Calculated properties

At the r2SCAN+U level, OsCrSr₂O₆ [No. 87] shows a crystal density of 7.16 g/cm^3.
At the r2SCAN+rVV10 shifted to the HSE06 gap level, LuAuS2 [P63/mmc] shows a real part of the refractive index at 589 nm with the electric field perpendicular to c of 2.43 and a refractive index n in the crystallographic c direction at λ = 589 nm of 2.78.
At the PBEsol+DMFT level, Mn₃B₄ [No. 71] ((010) plane strained biaxially by +2%, remaining dimensions unchanged) shows a largest screened d-shell local moment in the paramagnetic phase of 1.380 μ_B, a maximum short-time (τ = 0) d-shell moment of 2.286 μ_B and a mass enhancement m*/m of 3.526.
At the r2SCAN+rVV10 level, TiLaSbS₆ [No. 26] shows a crystal density of 4.14 g/cm^3, a formation energy ΔE_cp relative to the most competing phases of 115 meV/atom and a cohesive energy of the solid of 4.59 eV atom⁻¹.
According to r2SCAN+rVV10, the (11-2) surface of SbSe2 [C2/m] (ending in SbSe2 over SbSe2) has a surface energy per unit area of 0.31 J m-2.
According to r2SCAN+rVV10, Sn3GeSe4 [Pm] has an elastic tensor component C11 of 35.2 GPa, an elastic tensor component C12 of 31.8 GPa, an elastic tensor component C13 of 15.4 GPa, an elastic tensor component C22 of 78.7 GPa, an elastic tensor component C23 of 12.1 GPa and an elastic tensor component C33 of 54.5 GPa.
According to r²SCAN, Cu₄Pt₄Pd [No. 139] has a size of the Cu NMR quadrupolar coupling C_Q of 4.60 MHz and a max. NQR freq. (Cu) of 2.60 MHz.
At the optB88-vdW level, FeTi₃ [No. 71] shows a calculated band gap E_g of 0.00 eV.
At the r2SCAN with HSE06 band edges level, N on O's site in Ta9VO25 [I-4] (site 8g at 0.06 0.43 0.49, in the growth that favours it most) (remark: further charges may be stable) shows a defect formation energy at mid-gap of 3.18 eV.
At the r²SCAN level, PtNa₂O₂ [No. 71] shows an optical dielectric constant of 4.15, an ionic permittivity of 3.95, a n of 2.04, a n_max − n_min of 0.428, a R (below E_g) of 0.117 and a clamped-ion polarisability of 8.27 Å³ per formula unit.
At the r2SCAN+rVV10 level, Bi₄Sc₅Te [No. 87] shows a Sc 3d PDOS at E_F (states/eV/Sc atom) of 0.48, a Bi 6s PDOS at E_F (states/eV/Bi atom) of 0.002, a Bi 6p PDOS at E_F (states/eV/Bi atom) of 0.069, a Te 5s PDOS at E_F (states/eV/Te atom) of 0.001 and a Te 5p PDOS at E_F (states/eV/Te atom) of 0.040.
According to HSE06 + spin-orbit coupling, positive charge carriers (holes) in ScLaO₃ [No. 167] has a Seebeck coefficient at 300 K and a carrier concentration of 1e+18 cm⁻³ of 491 uV/K, a Seebeck coefficient at 300 K and a carrier concentration of 1e+19 cm⁻³ of 297 uV/K, a Seebeck coefficient at 300 K and a carrier concentration of 1e+20 cm⁻³ of 132 uV/K and a Seebeck coefficient at 300 K and a carrier concentration of 1e+21 cm⁻³ of 109 uV/K.
At the r2SCAN0 level, neutral antisite Ga on the Al sublattice (site 2 of 2) in Al₃GaAs₄ [No. 121] (supercell size: 32 atoms) (remark: doubtful) shows a calculated width of the largest electronic gap close to E_F of 2.873 eV. In the lab, undoped Ga0.25Al0.75As (alloy, F-43m) shows a band gap of 2.0 eV (300 K, indirect, Schottky barrier photoresponse).
At the r2SCAN+rVV10 level, a-Si₀.₄₅N₀.₅₅ (mass density 2.805 g cm⁻³) (remark: a learned potential made the glass; this method failed its lab check; its conductivities tend to be low) shows a vibrational thermal conductivity at 100 K in the Allen–Feldman model of 0.520 W/(m K), a vibrational thermal conductivity at 150 K in the Allen–Feldman model of 0.844 W/(m K), a vibrational thermal conductivity at 200 K in the Allen–Feldman model of 1.09 W/(m K), a vibrational thermal conductivity at 250 K in the Allen–Feldman model of 1.28 W/(m K), a vibrational thermal conductivity at 400 K in the Allen–Feldman model of 1.59 W/(m K) and a vibrational thermal conductivity at 500 K in the Allen–Feldman model of 1.70 W/(m K).
According to r²SCAN, NiCoMg [No. 74] has a plasma energy of 5.71 eV, an rms band velocity at the Fermi level of 5.65 ×10⁵ m/s, a ρλ of 9.83 ×10⁻¹⁶ Ω m², a smallest intraband plasma frequency of 5.12 eV, a maximum Drude plasma frequency of 6.12 eV and a resistivity scaling figure of merit ρλ for the best axis of 7.26 ×10⁻¹⁶ Ω m².
At the r²SCAN level, ScPd5Sb [P4/mmm] shows a formation enthalpy of -0.71 eV atom⁻¹.
According to r2SCAN + spin-orbit coupling, ZnInBr3 [P1] has a VB spin splitting of 10 meV, a valence-band spin-splitting coefficient α of 0.18 eV Å and a magnitude of the conduction-band spin splitting of 73 meV.
According to r²SCAN, Co₃Hf [No. 221] has a max. atomic moment of 1.21 μ_B, a μ_0M_s of 0.64 T and a Fermi-level spin polarization magnitude of 94 %. As measured, Co3Hf (C15, Fd-3m) has a saturation moment per atom of 0.09 μB.
At the r²SCAN level, TiLi₂TeO₆ [No. 34] shows a shear modulus μ of 62 GPa and a Young's modulus E of 156 GPa.
According to r²SCAN, Au₈Ge₂Bi [No. 12] has a N(E_F) of 0.36 per eV per atom.
According to r²SCAN, AlHfRh₂ [No. 139] has an unscreened Drude plasma energy of 4.82 eV, a minimum Drude plasma frequency over polarization directions of 2.03 eV, a lowest plasmon energy of 17.25 eV, an opaque-surface solar absorptance α_sol of 45 %, a visible light transmittance of a 10 nm film of 27 % and a spectral width of the hyperbolic regime of 0.71 eV.
According to DD-RSH-CAM, O-site F in Sr₆CaHfB₆O₁₈ [No. 148] (Wyck. 18f, x/a = 0.01, y/b = 0.26, z/c = 0.19) (remark: further charges may be stable) has a charge-state transition level (+1/-1) referenced to the VBM of 6.57 eV and a charge-state transition level (+1/-1) under the CBM of 2.00 eV.
According to r²SCAN, PdCrIrO6 [P-31c] has a μ_0M_s of 0.13 T and a spin polarization P at the Fermi energy of 100 %.
According to GGA-PBEsol, La₄PS₇ [No. 115] has a mean atomic volume of 21.7 A^3/atom.